Calculated properties

| crystal | space group | method | result |
|---|---|---|---|
| Y3Ni8In | R3m | r2SCAN | average Y Bader charge 1.53 e; average Ni Bader charge -0.59 e; average In Bader charge 0.16 e |
| RhSn4S8 | R-3m | r2SCAN | average Rh Bader charge 0.53 e; average Sn Bader charge 1.50 e; average S Bader charge -0.82 e |
| NiGa2S4 | P-3m1 | r2SCAN+rVV10 | average Ni Bader charge 0.89 e; average Ga Bader charge 1.28 e; average S Bader charge -0.86 e |
| ScMgZnAl | F-43m | r2SCAN | average Sc Bader charge 1.31 e; average Mg Bader charge 1.55 e; average Zn Bader charge -1.28 e; average Al Bader charge -1.58 e |
| C13H12Br2N2Zn | P-1 | r2SCAN+rVV10 | average N Bader charge -1.35 e; average H Bader charge 0.08 e; average Zn Bader charge 1.11 e; average C Bader charge 0.15 e; average Br Bader charge -0.62 e |
| PrP3O9 | C2221 | r2SCAN | average Pr Bader charge 2.43 e; average P Bader charge 3.89 e; average O Bader charge -1.57 e |
| Gd4GeO8 | Pnma | r2SCAN | average Gd Bader charge 2.15 e; average Ge Bader charge 2.38 e; average O Bader charge -1.37 e |
| solid ethanol (C2H6O) | Pc | r2SCAN+rVV10 | average C Bader charge 0.25 e; average H Bader charge 0.12 e; average O Bader charge -1.20 e |
| ScHf2Sn2 | P4/mbm | r2SCAN | average Sc Bader charge 1.38 e; average Hf Bader charge 1.00 e; average Sn Bader charge -1.70 e |
| RbBaF6 | Pm-3 | r2SCAN | average Rb Bader charge 0.93 e; average Ba Bader charge 1.75 e; average F Bader charge -0.45 e |
| Ti5Ag | Cmmm | r2SCAN | average Ag Bader charge -1.88 e |
| RbLiHgSe2 | I-4m2 | r2SCAN+rVV10 | average Rb Bader charge 0.82 e; average Li Bader charge 0.89 e; average Hg Bader charge 0.22 e; average Se Bader charge -0.96 e |
| CsReH2Br8 | C2/m | r2SCAN+rVV10 | average Cs Bader charge 0.87 e; average Re Bader charge 1.57 e; average H Bader charge 0.22 e; average Br Bader charge -0.36 e |
| La3Al2VO9 | C2/m | r2SCAN+U | average La Bader charge 2.15 e; average Al Bader charge 2.60 e; average V Bader charge 1.94 e; average O Bader charge -1.51 e |
| SrMgRhSn2 | P4/nmm | r2SCAN | average Sr Bader charge 1.40 e; average Mg Bader charge 1.40 e; average Rh Bader charge -1.07 e; average Sn Bader charge -0.87 e |
| RbKZn2As2 | P-3m1 | r2SCAN+rVV10 | average Rb Bader charge 0.74 e; average K Bader charge 0.76 e; average Zn Bader charge 0.37 e; average As Bader charge -1.12 e |
| LiIn(IO3)4 | P-1 | r2SCAN+rVV10 | average Li Bader charge 0.92 e; average In Bader charge 2.07 e; average I Bader charge 2.73 e; average O Bader charge -1.16 e |
| C12H32N2O20P4Sn6 | P-1 | r2SCAN+rVV10 | average N Bader charge -1.08 e; average H Bader charge 0.22 e; average Sn Bader charge 1.46 e; average C Bader charge 0.04 e; average P Bader charge 3.78 e; average O Bader charge -1.46 e |
| CaYAu2In4 | Amm2 | r2SCAN | average Ca Bader charge 1.39 e; average Y Bader charge 1.65 e; average Au Bader charge -1.44 e; average In Bader charge -0.04 e |
| Sr10Cu5WMo4O30 | C2/m | r2SCAN+U | average Sr Bader charge 1.65 e; average Cu Bader charge 1.28 e; average W Bader charge 3.16 e; average Mo Bader charge 2.88 e; average O Bader charge -1.25 e |
| w-BN | P63mc | r2SCAN | average B Bader charge 2.26 e; average N Bader charge -2.26 e |
| Cu5F8 | C2/m | r2SCAN+U | average Cu Bader charge 1.17 e; average F Bader charge -0.73 e |
| Zr3MnIr2 | P4/mmm | r2SCAN | average Zr Bader charge 1.47 e; average Mn Bader charge -0.78 e; average Ir Bader charge -1.81 e |
| BaCaAu2In2 | P-3m1 | r2SCAN | average Ba Bader charge 1.32 e; average Ca Bader charge 1.39 e; average Au Bader charge -1.33 e; average In Bader charge -0.02 e |